r2SCAN meta-GGA gives orthorhombic Hf-Ti-Ga compound HfTi2Ga [Cmcm] an electronic density of states at the Fermi level N(E_F) of 0.91 per eV per atom.